Computed values

| Formula | Space group | Theory | HSE06 Rashba coefficient αR at the CBM [eV Å] | Proportion of conduction band edge spin polarization along one axis, HSE06 hybrid functional [%] | Overall uniaxial spin fraction at the conduction band minimum in HSE06 [%] | Valley splitting Δv of the valence band edge at the HSE06 level [meV] | Offset of the smallest direct gap above the band gap from the HSE06 hybrid functional with spin-orbit interaction [eV] |
|---|---|---|---|---|---|---|---|
| monoclinic Ba3Bi2TeO9 | C2, #5 | HSE06 with spin-orbit coupling | 0.16 | 90 | 90 | 0.000 | 0.04 |